Crystal, Symmetry, System, Functional, Result
Ag3ZrBr2Cl6, "C2/m, #12", -, r2SCAN+rVV10, optical reflectivity R at 450 nm 17 %; optical reflectivity R at 550 nm 12 %; optical reflectivity R at 633 nm 10 %; optical reflectivity R at 650 nm 9 %
Rh5AuIn4, "P4/mmm, #123", -, r²SCAN, nearest-neighbour bond length d(Rh–In) 2.70 Å; nearest-neighbour bond length d(Rh–Au) 2.79 Å
Ta2NbAsP2, "Amm2, #38", "-3% strain along the [001] axis, no transverse cell relaxation", HSE, lowest optical phonon frequency at Γ (imaginary shown as negative) 145.2 1/cm
β-RbMnCl3·2H2O, -, "(001) facet, H-terminated, with Cl beneath", r2SCAN+U, μ_loc (topmost Mn atoms) 4.26 μ_B